Computed values

Within r2SCAN+rVV10, a tetragonal manganese aluminum (001)/hexagonal ruthenium(10-10) junction, coincidence cell 2 is found to have an ideal work of separation (W_sep) of 5.19 J m-2, a minimum distance across the interface d_min of 2.49 Å and a contact potential across the interface of -0.486 eV. Within DFT-r2SCAN, La6CuAu5 (Immm) is found to have an ε2^inter(0.5 eV) of 33, an ε2^inter(0.75 eV) of 26, an ε2^inter(1 eV) of 22, an ε2^inter(1.25 eV) of 18, an ε2^inter(1.5 eV) of 14 and an ε2^inter(2 eV) of 19. Within r2SCAN with HSE06 band edges, Ba vacancy in BaSr2AlO4F (I4/mcm) is found to have a zero-phonon line (ZPL) for electron capture at q = -1 of 4.71 eV, an E_rel (e⁻ capture at q = -1) of 1.24 eV, a mean phonon energy of the q → q − 1 electron-capture transition with q = -1 of 58 meV, a lower limit of the Huang-Rhys parameter for electron capture at q = -1 of 21.5, a classical electron capture barrier for charge state -1 of 2.43 eV and an emission peak energy for radiative electron capture in charge state -1 of 3.47 eV. Within vdW-DF3-opt2, Vac_{Sc}[0] in tetragonal Pd2ScTi (P4/mmm, no. 123) (32-atom simulation cell) is found to have a density of states N(E) averaged over approximately EF ± 0.4 eV of 1.081 states/eV per atom. Interstitial H in CuGaTeSe (Cc) (in the growth that favours it most) was studied in r2SCAN+rVV10 with HSE06 band edges (remark: further charges may be stable), where its defect formation energy of the +1 charge state for EF at the valence band edge equals 1.37 eV and its defect formation energy of the -1 charge state for EF at the valence band edge equals 2.69 eV. Within DFT-r2SCAN, hexagonal Ge3Ir6SiY (P-6m2, no. 187) is found to have an intraband plasma frequency of 2.73 eV, a root-mean-square Fermi velocity of 3.57 ×10⁵ m/s, a figure of merit ρ0λ of 26.8 ×10⁻¹⁶ Ω m², a minimum plasma frequency of 2.51 eV, a largest principal value of ωp of 3.14 eV and a ρλ along the most favorable axis of 23.6 ×10⁻¹⁶ Ω m². Within DFT-r2SCAN, tetragonal Au2Cs2ORb4 (I4/mmm, no. 139) is found to have a number of electrons outside the atoms per formula unit of 0.03. Ni_{Na} in cubic sodium sulfide (at the chemical potential limit most favorable to the defect) was studied in r2SCAN with HSE06 band edges, where its defect formation energy of the +2 charge state for EF at the valence band edge equals -0.56 eV, its defect formation energy of the +1 charge state for EF at the valence band edge equals -0.40 eV, its defect formation energy of the 0 charge state for EF at the valence band edge equals 1.45 eV and its defect formation energy of the -1 charge state for EF at the valence band edge equals 4.84 eV. Within DFT-r2SCAN, tetragonal C3Mn6Sb2 (P4_2/m, no. 84) is found to have a total magnetic moment per atom of 1.42 μ_B/atom. Within DFT-r2SCAN, Sr3Al3TaSi2O14 (P321) is found to have a refractive index n⊥ for polarisation normal to c of 1.734 and a refractive index nc (E ∥ c) of 1.762. Within HISS, cubic Co4FeTa (F-43m, no. 216) is found to have a total magnetic moment per atom of 1.54 μ_B/atom. a-Si22.1Y13.5O64.4 was studied in r2SCAN+rVV10 (remark: a learned potential made the glass; this method failed its lab check; its conductivities tend to be low), where its AF thermal conductivity at room temperature equals 0.736 W/m·K and its thermal diffusivity at room temperature equals 0.362 mm²/s. Hf2TaS5Te (P3m1) was studied in DFT (LDA), where its density of states N(E) averaged over approximately EF ± 0.4 eV equals 0.350 states/eV per atom. LiTaB2O6 (R-3) (temperature: 300) was studied in Boltzmann equation in PET-MAD, on a structure that the potential relaxed and DFT didn't, where its average phonon linewidth-to-frequency ratio at room temperature from the Boltzmann transport equation with a machine-learned interatomic potential equals 13.55 %. HfPtO4 (I41md) was studied in DFT-r2SCAN, where its effective mass of electrons equals 1.03 mₑ. SrScZn17 (R3m) was studied in DFT-r2SCAN, where its intraband plasma frequency equals 3.91 eV, its root-mean-square Fermi velocity equals 6.03 ×10⁵ m/s, its figure of merit ρ0λ equals 20.9 ×10⁻¹⁶ Ω m², its minimum plasma frequency equals 3.64 eV, its largest principal value of ωp equals 4.05 eV and its ρλ along the most favorable axis equals 19.5 ×10⁻¹⁶ Ω m².